Ba2TiNbO6 (Fm-3m, #225), P = 6 GPa; PBEsol+DMFT; γ 8.23 mJ/(mol K²)
orthorhombic molybdenum digermanide (MoGe2); PBEsol+DMFT; γ 1.068 mJ/(mol K²)